Simulation summary

When RbCdIn6 in P4/mmm is calculated with r2SCAN, the g(EF) is 0.28 per eV per atom.